Within r2SCAN, quasi-harmonic to first order, at constant pressure, with the electrons' part, if any, TmCo3B2 (P6/mmm, no. 191) is found to have a CP (r²SCAN, T = 300 K) of 124.8 J/(mol K).

Within r2SCAN+rVV10, quasi-harmonic to first order, at constant pressure, rock salt lanthanum monoantimonide (LaSb) (Fm-3m, no. 225) is found to have a CP (r²SCAN, T = 300 K) of 49.4 J/(mol K).

Within r2SCAN, quasi-harmonic to first order, at constant pressure, strontium disulfide (SrS2) (I4/mcm, no. 140) is found to have a CP (r²SCAN, T = 300 K) of 70.2 J/(mol K).

AgLaO2 (R-3m, no. 166) was studied in r2SCAN, quasi-harmonic to first order, at constant pressure, where its CP (r²SCAN, T = 300 K) equals 86.4 J/(mol K).

Within r2SCAN, quasi-harmonic to first order, at constant pressure, Ru2TiSi (Fm-3m, no. 225) is found to have a CP (r²SCAN, T = 300 K) of 89.2 J/(mol K).

DyOsB2 (Pnma, no. 62) was studied in r2SCAN, quasi-harmonic to first order, at constant pressure, with the electrons' part, if any, where its CP (r²SCAN, T = 300 K) equals 79.2 J/(mol K).

LuO(OH) (Pmn21) was studied in r2SCAN+D4, quasi-harmonic to first order, at constant pressure, with the electrons' part, if any, where its CP (r²SCAN, T = 300 K) equals 65.2 J/(mol K).

Within r2SCAN, quasi-harmonic to first order, at constant pressure, with the electrons' part, if any, Li4AgF5 (C2/m, no. 12) is found to have a CP (r²SCAN, T = 300 K) of 219 J/(mol K).

Within r2SCAN+rVV10, quasi-harmonic to first order, at constant pressure, with the electrons' part, if any, KNaTe (Pnma) is found to have a CP (r²SCAN, T = 300 K) of 75.3 J/(mol K).

Within r2SCAN, quasi-harmonic to first order, at constant pressure, with the electrons' part, if any, Na2Pd4TlIn (P4/mmm, no. 123) is found to have a CP (r²SCAN, T = 300 K) of 201.6 J/(mol K).

BaHo2O4 (Pnma) was studied in r2SCAN, quasi-harmonic to first order, at constant pressure, with the electrons' part, if any, where its CP (r²SCAN, T = 300 K) equals 151.2 J/(mol K).

AlWO4 (C2/m, no. 12) was studied in r2SCAN, quasi-harmonic to first order, at constant pressure, with the electrons' part, if any, where its CP (r²SCAN, T = 300 K) equals 103.8 J/(mol K).

Within r2SCAN, quasi-harmonic to first order, at constant pressure, RbLaO2 (R-3m, no. 166) is found to have a CP (r²SCAN, T = 300 K) of 92.4 J/(mol K).

NaRhGeO4 (P-6, no. 174) was studied in r2SCAN, quasi-harmonic to first order, at constant pressure, with the electrons' part, if any, where its CP (r²SCAN, T = 300 K) equals 130.9 J/(mol K).

TmRu3B2 (P6/mmm, no. 191) was studied in r2SCAN, quasi-harmonic to first order, at constant pressure, with the electrons' part, if any, where its CP (r²SCAN, T = 300 K) equals 132.6 J/(mol K).

Within r2SCAN, quasi-harmonic to first order, at constant pressure, YSeF (P42/mmc) is found to have a CP (r²SCAN, T = 300 K) of 69.6 J/(mol K).

Measurements on CeO2 (Fm-3m) find a heat capacity of 61.92 J/(mol K) (301.69 K). ceria (CeO2) (Fm-3m) was studied in r2SCAN, quasi-harmonic to first order, at constant pressure, with the electrons' part, if any, where its CP (r²SCAN, T = 300 K) equals 63.6 J/(mol K).

Ca3LuPd4 (Im-3m) was studied in r2SCAN, quasi-harmonic to first order, at constant pressure, with the electrons' part, if any, where its CP (r²SCAN, T = 300 K) equals 201.6 J/(mol K).

TcCdB4 (Pbam, no. 55) was studied in r2SCAN, quasi-harmonic to first order, at constant pressure, with the electrons' part, if any, where its CP (r²SCAN, T = 300 K) equals 104.4 J/(mol K).

PbFCl-type lanthanum fluoroselenide (LaSeF) (P4/nmm, no. 129) was studied in r2SCAN, quasi-harmonic to first order, at constant pressure, where its CP (r²SCAN, T = 300 K) equals 72.6 J/(mol K).

CaZn7O8 (P3m1, no. 156) was studied in r2SCAN, quasi-harmonic to first order, at constant pressure, with the electrons' part, if any, where its CP (r²SCAN, T = 300 K) equals 323 J/(mol K).

Experimentally, SrS (Fm-3m) has a heat capacity of 48.7 J/(mol K) (298 K). rock salt strontium monosulfide (SrS) (Fm-3m, no. 225) was studied in r2SCAN, quasi-harmonic to first order, at constant pressure, where its CP (r²SCAN, T = 300 K) equals 48.0 J/(mol K).

BaTb2CoO5 (Immm, no. 71) was studied in r2SCAN, quasi-harmonic to first order, at constant pressure, with the electrons' part, if any, where its CP (r²SCAN, T = 300 K) equals 193.5 J/(mol K).

Within r2SCAN, quasi-harmonic to first order, at constant pressure, Gd2Th5O13 (P1) is found to have a CP (r²SCAN, T = 300 K) of 420 J/(mol K).

AuCu3-type YTl3 (Pm-3m, no. 221) was studied in r2SCAN, quasi-harmonic to first order, at constant pressure, with the electrons' part, if any, where its CP (r²SCAN, T = 300 K) equals 104.4 J/(mol K).

Within r2SCAN, quasi-harmonic to first order, at constant pressure, with the electrons' part, if any, Fe5Co4Si3 (P3m1, no. 156) is found to have a CP (r²SCAN, T = 300 K) of 269 J/(mol K).

Within r2SCAN, quasi-harmonic to first order, at constant pressure, strontium hydride chloride (SrHCl) (P4/nmm, no. 129) is found to have a CP (r²SCAN, T = 300 K) of 57.0 J/(mol K).

Within r2SCAN, quasi-harmonic to first order, at constant pressure, HfTiRe2 (Fm-3m, no. 225) is found to have a CP (r²SCAN, T = 300 K) of 97.2 J/(mol K).

Within r2SCAN, quasi-harmonic to first order, at constant pressure, with the electrons' part, if any, XA-type Fe2CoSi is found to have a CP (r²SCAN, T = 300 K) of 90.8 J/(mol K).

Within r2SCAN, quasi-harmonic to first order, at constant pressure, half-Heusler TaRuSb is found to have a CP (r²SCAN, T = 300 K) of 71.1 J/(mol K).

Within r2SCAN+rVV10, quasi-harmonic to first order, at constant pressure, with the electrons' part, if any, ditellurium chloride (Te2Cl) (Pnma, no. 62) is found to have a CP (r²SCAN, T = 300 K) of 74.4 J/(mol K).

Experimentally, Na2S (Fm-3m) has a heat capacity of 79.45 J/(mol K) (298 K). antifluorite disodium sulfide (Na2S) (Fm-3m, no. 225) was studied in r2SCAN, quasi-harmonic to first order, at constant pressure, where its CP (r²SCAN, T = 300 K) equals 72.6 J/(mol K).